Ba2Mg4Sn3Bi [P-4m2] / r²SCAN / shortest Mg–Sn distance: 2.80 Å / shortest Mg–Bi distance: 2.97 Å / shortest Ba–Sn distance: 3.80 Å